First-principles data

r2SCAN+rVV10 run on Ba2HfSe4 (space group I4/mmm) finished: unit-cell volume = 430.9 Å³, number of formula units Z = 2
GGA-PBEsol run on FeCoPt2 (space group Fm-3m) (remark: not the ground state) finished: unit-cell volume = 213.1 Å³, number of atoms in the cell = 16, volume per atom = 13.32 Å³
GGA-PBEsol run on HfTiV2O8 (space group Pm) finished: unit-cell volume (12 atoms) = 203.2 Å³, volume per atom = 16.93 Å³
r²SCAN run on SnGe10Si (space group Pm, no. 6) finished: unit-cell volume (12 atoms) = 282.1 Å³, volume per atom = 23.50 Å³
r²SCAN run on Cs2PdS2 (space group Cmc21) finished: unit-cell volume = 607.1 Å³, number of formula units Z = 4
HSE06 run on ZnK2Cs2Sb2 (space group R-3m, no. 166) finished: unit-cell volume (hexagonal axes) = 1015 Å³, number of formula units Z = 3
HSE06 run on Ga2BiOF7 (space group Imm2, no. 44) finished: unit-cell volume (22 atoms) = 316.4 Å³, volume per atom = 14.38 Å³
r²SCAN run on TaAs2 (space group C2/m) finished: unit-cell volume (12 atoms) = 217.0 Å³
r²SCAN run on Zr6ON (space group P-31c, no. 163) finished: unit-cell volume = 290.1 Å³, number of atoms in the cell = 16
HSE06 run on NaSi6 (space group Cmcm, no. 63) finished: unit-cell volume (Z = 4) = 530.4 Å³
r²SCAN run on ZrMoSi2 (space group Pmm2) finished: unit-cell volume (Z = 1) = 65.88 Å³
r²SCAN run on AlGa2P2Sb (space group Cm, no. 8) finished: unit-cell volume (Z = 2) = 274.9 Å³, volume per atom = 22.91 Å³
PET-OMat-S (machine-learned potential) run on Y2Sc2Sn2N (space group I4/mmm) finished: unit-cell volume (Z = 2) = 313.9 Å³
rev-vdW-DF2 run on InGaSeS (space group P3m1, no. 156) finished: unit-cell volume = 102.6 Å³, number of formula units Z = 1
HSE06 run on GaIn2YN4 (space group P-42m, no. 111) finished: unit-cell volume = 119.7 Å³, number of atoms in the cell = 8
r²SCAN run on GaAuMn2 (space group Fm-3m, no. 225) finished: unit-cell volume (16 atoms) = 250.6 Å³
r²SCAN run on Ti6AlSnO (space group Pmn21) finished: unit-cell volume (Z = 2) = 280.3 Å³
r²SCAN run on TlLiRb2Cl6 (space group Fm-3m, no. 225) finished: unit-cell volume (Z = 4) = 1089 Å³, volume per atom = 27.22 Å³
r2SCAN+rVV10 run on Sn2In3ScHg2S12 (space group C2/m, no. 12) finished: unit-cell volume = 1861 Å³, number of formula units Z = 4
r²SCAN run on cinnabar-type CdTe (space group P3221) finished: unit-cell volume (Z = 3) = 188.7 Å³
r²SCAN run on gamma′-Pt3Al finished: unit-cell volume = 58.88 Å³, number of atoms in the cell = 4
r²SCAN run on ZrKRb2SeClF4 (space group P4mm, no. 99) finished: unit-cell volume = 257.2 Å³, number of formula units Z = 1
GGA-PBEsol run on AlCu5Co (space group R3m, no. 160) finished: unit-cell volume (hexagonal axes) = 245.4 Å³, number of atoms in the cell = 21
HSE06 run on ordered BeHg2Te0.5Se2.5 (space group Cm, no. 8) finished: unit-cell volume (24 atoms) = 609.9 Å³